DFT results

Experiment gives YPt2B2C (I4/mmm) a superconducting temperature of 10 K (LuNi2B2C type). Calculations on yttrium platinum borocarbide (YPt₂B₂C) (I4/mmm) with r2SCAN meta-GGA yield an electron-phonon coupling strength of 1.29, a partial λ of the lowest three phonon branches relative to λ_tot of 39 %, a SC transition temperature (Tc) of 19 K, a superconducting Tc from anisotropic theory of 21 K, a McMillan superconducting critical temperature of 19 K and a superconducting transition temperature from the Allen–Dynes formula of 21 K. Calculations on the W-Pt compound WPt₃ (Pmmn) with r2SCAN meta-GGA yield a mean Bader effective charge Q_B of W of 1.43 e and a mean Bader effective charge Q_B of Pt of -0.48 e. With r2SCAN meta-GGA, we obtain for the Ag-Zn-Ga compound Ag₃Zn₃Ga₂ (C2/m) a mean Bader effective charge Q_B of Ag of -0.23 e, a mean Bader effective charge Q_B of Zn of 0.16 e and a mean Bader effective charge Q_B of Ga of 0.11 e. With r2SCAN meta-GGA, we obtain for LuWO4Cl (P-1) a total (electronic + ionic) dielectric constant of 8.4. With HSE06 hybrid DFT, we obtain for UOSeBr (R3m) a theoretical energy band gap of 1.27 eV. Calculations on manganese scandium oxide (MnScO₃) (P6₃cm) with r2SCAN+U and HSE06 yield a frequency of the strongest IR mode of 354 cm^-1, an IR intensity of the most intense mode of 1582 km/mol, an IR intensity summed over all modes of 5194 km/mol and a highest polar LO phonon frequency of 789 cm^-1. With r2SCAN meta-GGA, we obtain for Hf₂Ta₂B₂C₃ (P3̄m1) a calculated density of 13.05 g/cm³, a decomposition energy (negative if stable) of 25 meV per atom, an E_coh of 8.00 eV per atom and a D(E_F) of 0.18 per eV per atom. With r2SCAN meta-GGA, we obtain for La₄SnGeO (Cmcm) a ρλ product along the least favorable axis of 42.2 ×10⁻¹⁶ Ω m² and a spin polarisation of the current of 9 %. Calculations on Y4C7 (P21/c) (at 300 K) with r2SCAN meta-GGA yield an a-axis phonon thermal conductivity κ_ph of 8.2 W m⁻¹ K⁻¹, a lattice contribution to the b-axis thermal conductivity of 3.0 W m⁻¹ K⁻¹ and a LTC along the c-axis of 4.0 W m⁻¹ K⁻¹. With r2SCAN meta-GGA, we obtain for AgIn(SO₄)₂ (C2/m) a number of 3p electrons per sulfur atom in filled states of 1.2, an occupied S 3p band center relative to the valence band maximum of -7.28 eV, a number of 2p electrons per oxygen atom in filled states of 4.9 and an occupied O 2p band center relative to the valence band maximum of -4.08 eV. With r2SCAN meta-GGA, we obtain for discandium carbide (Sc₂C) (P3̄m1) a free-carrier plasma frequency of 1.69 eV, an rms electron group velocity at E_F of 2.03 ×10⁵ m/s, a λ × ρ_0 of 38.2 ×10⁻¹⁶ Ω m², a plasma frequency along the direction where it is lowest of 1.37 eV, a Drude plasma energy (maximum over directions) of 1.82 eV and a ρλ along the most favorable axis of 33.1 ×10⁻¹⁶ Ω m². Calculations on the (202̄1) surface of Sr-Pd-Sn compound SrPd₆Sn₄ (P6̄m2) with DFT (PBEsol) yield a surface energy of 1.02 J m-2.